orthorhombic BiPO4 (space group Cmcm, no. 63) | SevenNet-l3i5 (machine-learned potential) | unit cell volume: 331.6 Å³ | number of formula units Z: 4